{"compound": "Eu3Fe5O12 garnet", "method": "r²SCAN0", "C33 [GPa]": 287, "C44 [GPa]": 79.8, "C66 [GPa]": 79.8, "expt.": "C44 76.2 GPa (garnet, single crystal, 300 K)"}